crystal	space group	lab value	method	remark	result
PbScInBr6	P312, trigonal	-	r²SCAN+rVV10	-	pressure coefficient of the band gap dE_g/dP -261 meV/GPa; calculated derivative of the band gap with respect to ln V 4.53 eV; calculated a_V (lowest direct gap) 4.56 eV; K 17.4 GPa
Fe(BF4)2	C2/m, monoclinic	-	r²SCAN+U+rVV10	-	pressure coefficient of the band gap dE_g/dP -14.6 meV/GPa; calculated derivative of the band gap with respect to ln V 0.22 eV; calculated a_V (lowest direct gap) 0.10 eV; d ln M/d ln V 0.02; K 15.0 GPa
Ca2VO4	P21/c, monoclinic	-	r²SCAN+U	-	pressure coefficient of the band gap dE_g/dP -4.7 meV/GPa; calculated derivative of the band gap with respect to ln V 0.45 eV; calculated a_V (lowest direct gap) 0.10 eV; d ln M/d ln V 0.29; K 93.8 GPa
GaCrSe3	Cmc21	-	r²SCAN+rVV10	-	pressure coefficient of the band gap dE_g/dP -88.3 meV/GPa; calculated derivative of the band gap with respect to ln V 3.06 eV; calculated a_V (lowest direct gap) 2.77 eV; d ln M/d ln V 0.23; K 34.6 GPa
BiCuO2	P63/mmc, hexagonal	-	r²SCAN	-	pressure coefficient of the band gap dE_g/dP -2.4 meV/GPa; calculated derivative of the band gap with respect to ln V 0.25 eV; calculated a_V (lowest direct gap) -2.65 eV; K 106 GPa
C3H5N3S	P21/c, monoclinic	-	r²SCAN+rVV10	-	pressure coefficient of the band gap dE_g/dP -188 meV/GPa; calculated derivative of the band gap with respect to ln V 2.10 eV; calculated a_V (lowest direct gap) 2.06 eV; K 11.2 GPa
Sr5Ge2N6	C2/c, monoclinic	-	r²SCAN	-	pressure coefficient of the band gap dE_g/dP 51.3 meV/GPa; calculated derivative of the band gap with respect to ln V -4.13 eV; calculated a_V (lowest direct gap) -4.45 eV; K 80.5 GPa
WS8Cl6	P-1, triclinic	-	r²SCAN+rVV10	-	pressure coefficient of the band gap dE_g/dP -45.2 meV/GPa; calculated derivative of the band gap with respect to ln V 0.53 eV; calculated a_V (lowest direct gap) 0.51 eV; K 11.7 GPa
C9H10NO12Tb	P-1, triclinic	-	r²SCAN+rVV10	4f levels left out	pressure coefficient of the band gap dE_g/dP -15.4 meV/GPa; calculated derivative of the band gap with respect to ln V 0.38 eV; calculated a_V (lowest direct gap) 0.33 eV; K 24.7 GPa
Mg2InSbN4	Pmn21, orthorhombic	-	r²SCAN	-	pressure coefficient of the band gap dE_g/dP 32.9 meV/GPa; calculated derivative of the band gap with respect to ln V -4.31 eV; calculated a_V (lowest direct gap) -4.31 eV; K 131 GPa
tetragonal perovskite BaTiO3	-	bulk modulus = 162 GPa	r²SCAN	-	pressure coefficient of the band gap dE_g/dP 8.0 meV/GPa; calculated derivative of the band gap with respect to ln V -0.92 eV; K 115 GPa
Sr2LaF7	P3m1	-	r²SCAN	-	pressure coefficient of the band gap dE_g/dP 44.6 meV/GPa; calculated derivative of the band gap with respect to ln V -3.90 eV; calculated a_V (lowest direct gap) -4.19 eV; K 87.3 GPa
ordered CuTe0.5Se1.5	Cc, monoclinic	-	r²SCAN	-	pressure coefficient of the band gap dE_g/dP 5.3 meV/GPa; calculated derivative of the band gap with respect to ln V -0.22 eV; calculated a_V (lowest direct gap) -0.53 eV; K 42.1 GPa
SbAsSe3	Pnma, orthorhombic	-	r²SCAN+rVV10	-	pressure coefficient of the band gap dE_g/dP -27.2 meV/GPa; calculated derivative of the band gap with respect to ln V 0.82 eV; calculated a_V (lowest direct gap) 1.18 eV; K 30.1 GPa
BiMn2O2(AsO4)	Pnma, orthorhombic	-	r²SCAN+U	-	pressure coefficient of the band gap dE_g/dP -42.3 meV/GPa; calculated derivative of the band gap with respect to ln V 3.62 eV; calculated a_V (lowest direct gap) 3.45 eV; d ln M/d ln V 0.07; K 85.5 GPa
La2B4O9	P-1, triclinic	-	r²SCAN	-	pressure coefficient of the band gap dE_g/dP 49.2 meV/GPa; calculated derivative of the band gap with respect to ln V -6.76 eV; calculated a_V (lowest direct gap) -6.60 eV; K 137 GPa
C9H10NO9Tb	P-1, triclinic	-	r²SCAN+rVV10	4f levels left out	pressure coefficient of the band gap dE_g/dP -91.4 meV/GPa; calculated derivative of the band gap with respect to ln V 1.53 eV; calculated a_V (lowest direct gap) 1.26 eV; K 16.7 GPa
Rb2C2O4	P21/c, monoclinic	-	r²SCAN	-	pressure coefficient of the band gap dE_g/dP -43.3 meV/GPa; calculated derivative of the band gap with respect to ln V 1.12 eV; calculated a_V (lowest direct gap) 0.74 eV; K 25.9 GPa
K2CdSn	Cmcm	-	r²SCAN	-	pressure coefficient of the band gap dE_g/dP -52.2 meV/GPa; calculated derivative of the band gap with respect to ln V 0.79 eV; calculated a_V (lowest direct gap) 0.34 eV; K 15.2 GPa
Zn2NF	I-42d, tetragonal	-	r²SCAN	-	pressure coefficient of the band gap dE_g/dP 1.1 meV/GPa; calculated derivative of the band gap with respect to ln V -0.10 eV; calculated a_V (lowest direct gap) 0.56 eV; K 91.9 GPa
CaP3	C2/m, monoclinic	-	r²SCAN	-	pressure coefficient of the band gap dE_g/dP -50.9 meV/GPa; calculated derivative of the band gap with respect to ln V 2.91 eV; calculated a_V (lowest direct gap) 2.15 eV; K 57.1 GPa
Ba2AlMoO6	I4/mmm, tetragonal	-	r²SCAN+U	-	pressure coefficient of the band gap dE_g/dP -10.5 meV/GPa; calculated derivative of the band gap with respect to ln V 1.80 eV; calculated a_V (lowest direct gap) 1.80 eV; d ln M/d ln V 0.39; K 171 GPa
Ba2CrZrO6	I4/mmm	-	r²SCAN+U	-	pressure coefficient of the band gap dE_g/dP -0.6 meV/GPa; calculated derivative of the band gap with respect to ln V 0.10 eV; calculated a_V (lowest direct gap) 0.10 eV; d ln M/d ln V 0.60; K 170 GPa
MnZrV2O6	P1, triclinic	-	r²SCAN+U	-	pressure coefficient of the band gap dE_g/dP -12.3 meV/GPa; calculated derivative of the band gap with respect to ln V 2.26 eV; calculated a_V (lowest direct gap) 2.03 eV; d ln M/d ln V 0.18; K 183 GPa
BaCo2(AsO4)2	R-3, rhombohedral	-	r²SCAN+U	-	pressure coefficient of the band gap dE_g/dP 27.9 meV/GPa; calculated derivative of the band gap with respect to ln V -1.52 eV; calculated a_V (lowest direct gap) -0.13 eV; d ln M/d ln V 0.00; K 54.6 GPa
Ca2TiVO6	P21/m	-	r²SCAN+U	-	pressure coefficient of the band gap dE_g/dP -8.6 meV/GPa; calculated derivative of the band gap with respect to ln V 1.64 eV; calculated a_V (lowest direct gap) 1.92 eV; d ln M/d ln V 0.53; K 190 GPa
fluorite-type BaCl2	-	BaCl2 (Pnma): bulk modulus = 47.2 GPa	r²SCAN+rVV10	-	pressure coefficient of the band gap dE_g/dP 15.1 meV/GPa; calculated derivative of the band gap with respect to ln V -0.52 eV; calculated a_V (lowest direct gap) -0.52 eV; K 34.4 GPa
MnO2	I4/m, tetragonal	MnO2 (phase not stated): bulk modulus = 340 GPa (polycrystal, adiabatic, Birch-Murnaghan fit, initial density 4.31 g/cm3, shock-wave Hugoniot)	r²SCAN+U	-	pressure coefficient of the band gap dE_g/dP 22.5 meV/GPa; calculated derivative of the band gap with respect to ln V -3.06 eV; calculated a_V (lowest direct gap) -3.24 eV; d ln M/d ln V 0.52; K 136 GPa
SbP3O9	C2221, orthorhombic	-	r²SCAN	-	pressure coefficient of the band gap dE_g/dP -47.5 meV/GPa; calculated derivative of the band gap with respect to ln V 2.13 eV; calculated a_V (lowest direct gap) 1.36 eV; K 44.7 GPa
Cu2S	R-3m	-	r²SCAN	-	pressure coefficient of the band gap dE_g/dP -230 meV/GPa; calculated derivative of the band gap with respect to ln V 4.12 eV; calculated a_V (lowest direct gap) 3.67 eV; K 17.9 GPa
La2CuPtO6	P21/c, monoclinic	-	r²SCAN	-	pressure coefficient of the band gap dE_g/dP -24.6 meV/GPa; calculated derivative of the band gap with respect to ln V 3.82 eV; calculated a_V (lowest direct gap) 0.27 eV; d ln M/d ln V 0.09; K 156 GPa
Ba3ZrF10	Cmcm, orthorhombic	-	r²SCAN	-	pressure coefficient of the band gap dE_g/dP 9.3 meV/GPa; calculated derivative of the band gap with respect to ln V -0.61 eV; calculated a_V (lowest direct gap) -0.61 eV; K 65.1 GPa